Calculated properties

Crystal & Space group & Theory & Remark & Result \\
\hline
Sc6RuIn2 & P-62m & r²SCAN & - & ΔE$_{hull}$ 41 meV per atom; cohesion energy 4.36 eV per atom; N(E$_F$) 1.06 per eV per atom; Sommerfeld parameter γ from the bare DOS at E$_F$ 22.50 mJ/(mol K²); mass per unit volume 4.90 g/cm3 \\
half-Heusler IrTiSb & - & r²SCAN & - & coefficient of linear expansion at 300 K averaged over the three principal axes 6.376 ppm/°C; thermodynamic Grüneisen parameter γ$_{th}$ at 300 K 1.654; heat capacity at constant pressure (300 K) 70.38 J/(mol K); S at 298.15 K 93.27 J/(mol K) \\
NiMg$_4$STe$_4$ & I$\bar{4}$ & PBEsol+DMFT & - & Sommerfeld coefficient γ 32.02 mJ/(mol K²) \\
Ca-Zn-In compound Ca$_2$ZnIn & P4/mmm & r²SCAN & - & ΔE$_{hull}$ 33 meV per atom; cohesion energy 2.42 eV per atom; N(E$_F$) 0.40 per eV per atom; Sommerfeld parameter γ from the bare DOS at E$_F$ 3.80 mJ/(mol K²); mass per unit volume 4.07 g/cm3 \\
RbBe$_2$BO$_3$F$_2$ & R$\bar{3}$c & r²SCAN & - & constant-volume heat capacity at 50 K 32.4 J/(mol K); constant-volume heat capacity at 100 K 63.0 J/(mol K); constant-volume heat capacity at 200 K 107.1 J/(mol K); constant-volume heat capacity at 298 K 139.5 J/(mol K); constant-volume heat capacity at 600 K 189.9 J/(mol K); constant-volume heat capacity at 1000 K 209.7 J/(mol K) \\
CuBSe$_2$ & C2/m & PBEsol+DMFT & - & Sommerfeld coefficient γ 1.760 mJ/(mol K²) \\
nickel gold antimonide Ni$_3$AuSb$_8$ & R$\bar{3}$ & r²SCAN & - & ΔE$_{hull}$ 19 meV per atom; cohesion energy 3.29 eV per atom; N(E$_F$) 0.32 per eV per atom; Sommerfeld parameter γ from the bare DOS at E$_F$ 9.1 mJ/(mol K²); mass per unit volume 8.62 g/cm3; formation enthalpy with spin-orbit coupling -0.143 eV per atom \\
Si$_{22.7}$Al$_{8.1}$Ca$_{5.9}$O$_{63.4}$ glass & - & r²SCAN+rVV10 & a learned potential made the glass & vibrational entropy (300 K) 1.79 k_B per atom; zero-point energy 96.3 meV per atom \\
TiFe2Ga5 & I4/mmm & PBEsol+DMFT & - & Sommerfeld coefficient γ 122.88 mJ/(mol K²) \\
hafnium titanium nickel arsenide HfTi$_2$Ni$_4$As$_4$ & Pm & r²SCAN & - & ΔE$_{hull}$ 20 meV per atom; cohesion energy 4.92 eV per atom; N(E$_F$) 0.23 per eV per atom; Sommerfeld parameter γ from the bare DOS at E$_F$ 5.9 mJ/(mol K²); mass per unit volume 8.15 g/cm3; formation enthalpy with spin-orbit coupling -0.755 eV per atom \\
Mg-Rh-Ir compound Mg$_4$Rh$_3$Ir & R$\bar{3}$m & PBEsol+DMFT & - & Sommerfeld coefficient γ 10.672 mJ/(mol K²) \\
Ti-Mn-Rh compound Ti$_5$MnRh$_4$ & P4/mmm & r²SCAN & - & ΔE$_{hull}$ 19 meV per atom; cohesion energy 5.54 eV per atom; N(E$_F$) 0.48 per eV per atom; Sommerfeld parameter γ from the bare DOS at E$_F$ 11.4 mJ/(mol K²); mass per unit volume 8.14 g/cm3 \\
Sc-Rh-Ir-In compound Sc$_2$RhIrIn$_4$ & Amm2 & r²SCAN & - & ΔE$_{hull}$ 57 meV per atom; cohesion energy 4.38 eV per atom; N(E$_F$) 0.48 per eV per atom; Sommerfeld parameter γ from the bare DOS at E$_F$ 9.12 mJ/(mol K²); mass per unit volume 8.62 g/cm3; formation enthalpy with spin-orbit coupling -0.601 eV per atom \\
Ta$_2$Ti$_4$Si$_3$C$_3$ & C2/c & r²SCAN & - & ΔE$_{hull}$ 42 meV per atom; cohesion energy 6.75 eV per atom; N(E$_F$) 0.35 per eV per atom; Sommerfeld parameter γ from the bare DOS at E$_F$ 10.0 mJ/(mol K²); mass per unit volume 7.14 g/cm3; formation enthalpy with spin-orbit coupling -0.794 eV per atom \\
titanium fluoride TiF & R$\bar{3}$m & PBEsol+DMFT & - & Sommerfeld coefficient γ 1.630 mJ/(mol K²) \\
tin bismuth phosphide Sn$_4$Bi$_2$P & R$\bar{3}$m & r²SCAN+rVV10 & - & ΔE$_{hull}$ 89 meV per atom; cohesion energy 3.14 eV per atom; N(E$_F$) 0.36 per eV per atom; Sommerfeld parameter γ from the bare DOS at E$_F$ 5.88 mJ/(mol K²); mass per unit volume 7.77 g/cm3; formation enthalpy with spin-orbit coupling 0.077 eV per atom \\